Ta₃Mo₂Rh (space group Cmmm, #65) was studied in DFT-r2SCAN, where its incompressibility equals 247 GPa.